DFT results

| formula | space group | functional | theoretical minimum vertical band gap in the presence of SOC [eV] |
|---|---|---|---|
| Hg2TlCsSe4 | I222 | r2SCAN+rVV10 | 1.48 |
| C8H20N2O2Sn | Aea2 | r2SCAN+rVV10 | 4.09 |